First-principles data

Cs4H3Br in Pmmm, #47
functional: PET-MAD-S 1.6 (machine-learned potential)
cell volume: 304.7 Å³
number of atoms in the cell: 8
volume per atom: 38.09 Å³